Simulation summary

| crystal | space group | functional | remark | result |
|---|---|---|---|---|
| orthorhombic CsLu7Se11 | Cmce | r2SCANh | - | volume of the unit cell 4349 Å³; number of formula units Z 8 |
| triclinic Mn2TiVO6 | P1 | r2SCAN+U | - | volume of the unit cell 107.6 Å³; number of formula units Z 1 |
| tetragonal Pt4Ag5 | I4/mmm | r²SCAN | - | volume of the unit cell 292.8 Å³; number of formula units Z 2 |
| tetragonal La2NiGa7 | P-4m2 | r²SCAN | - | conventional cell volume 193.6 Å³; number of formula units Z 1 |
| trigonal VCrMo2C2N2 | P-3m1 | r²SCAN | - | cell volume V (16 atoms) 149.8 Å³ |
| cubic Cd6HfO8 | Fm-3m | optB88-vdW | - | volume of the unit cell (Z = 4) 851.3 Å³ |
| Ba2TiO4 | I4/mmm | GGA-PBE | - | cell volume 221.0 Å³; number of formula units Z 2 |
| HoAl3C3 | P63/mmc | r²SCAN | - | unit cell volume (Z = 2) 173.6 Å³; volume per atom 12.40 Å³ |
| CsKIn2O2 | Cm | optB88-vdW | - | cell volume V 314.4 Å³; number of formula units Z 2 |
| trigonal BaIn2C2 | P-3m1 | r²SCAN | - | unit cell volume (Z = 1) 95.90 Å³; volume per atom 19.18 Å³ |
| Pb2Si3O8 | C2/m | GGA-PBEsol | doubtful: it relaxed to a cell whose proportions differ from the given one's by over 8% | conventional cell volume (Z = 2) 325.6 Å³ |
| MoMnAs | P4/nmm | r2SCAN+rVV10 | - | unit cell volume (6 atoms) 92.69 Å³ |
| ZrTiV2Si2 | P4mm | r²SCAN | - | volume of the conventional unit cell 92.37 Å³; number of formula units Z 1 |
| triclinic Rb2Cd2OS2 | P-1 | GGA-PBEsol | - | unit-cell volume (Z = 1) 173.1 Å³ |
| Ba4GeP | P4/mmm | HISS | - | cell volume (6 atoms) 241.6 Å³; volume per atom 40.27 Å³ |
| antifluorite Mg2Ge | Fm-3m | MS2 | - | volume of the conventional unit cell 256.0 Å³; number of atoms in the cell 12 |
| Al2CrTeO8 | Cmmm | PET-OMat-S (machine-learned potential) | - | unit cell volume (Z = 2) 239.9 Å³ |
| CoAl7 | Pmmm | SevenNet-l3i5 (machine-learned potential) | doubtful: it relaxed to a cell whose proportions differ from the given one's by over 8% | unit cell volume (Z = 1) 121.1 Å³ |
| Mn4GaPb3 | R3 | r²SCAN | - | unit cell volume (hexagonal axes, 24 atoms) 499.8 Å³ |
| monoclinic Ba3SrCu2Si4O14 | Cm | HSE | - | unit cell volume 717.0 Å³; number of formula units Z 2 |
| tetragonal BaPdAlSi2 | I4mm | PET-OMAD-S (machine-learned potential) | - | volume of the conventional unit cell (Z = 2) 202.0 Å³ |
| K2PdC2 | P-3m1 | PET-MAD-S 1.6 (machine-learned potential) | - | cell volume V 118.8 Å³; number of formula units Z 1 |
| orthorhombic RbV4O9 | Ama2 | PBE+U | - | conventional cell volume (Z = 4) 957.6 Å³; volume per atom 17.10 Å³ |
| hexagonal VSi2 | - | r²SCAN | - | conventional cell volume (9 atoms) 112.4 Å³ |
| TlI-type AgCl | Cmcm | MACE-MPA-0+D3(BJ) (machine-learned potential) | - | unit cell volume 161.2 Å³; number of formula units Z 4 |
| tetragonal BaAg2As2 | I4/mmm | GGA-PBEsol | - | unit cell volume (Z = 2) 225.6 Å³ |
| rhombohedral BaPt2In | R-3m | r2SCAN+rVV10 | - | cell volume V (hexagonal axes, 12 atoms) 304.5 Å³; volume per atom 25.37 Å³ |
| Pd | Fm-3m | EAM (force field) | - | unit-cell volume (4 atoms) 58.89 Å³ |
| tetragonal Pd5InP | P4/mmm | r²SCAN | - | conventional cell volume (7 atoms) 108.5 Å³; volume per atom 15.50 Å³ |
| orthorhombic HfSiO4 | Pmn21 | MACE-MPA-0+D3(BJ) (machine-learned potential) | - | unit cell volume 120.7 Å³; number of formula units Z 2 |
| B2PSb | I-42d | PET-OMAD-S (machine-learned potential) | - | cell volume 228.3 Å³; number of formula units Z 4 |
| RbO3Cl | R3m | optB88-vdW | - | unit cell volume (hexagonal axes) 256.0 Å³; number of atoms in the cell 15 |